DFT results

With r2SCAN, we obtain for Cu2MgO4 (No. 88) a splitting of the top two valence bands of 0.15 eV.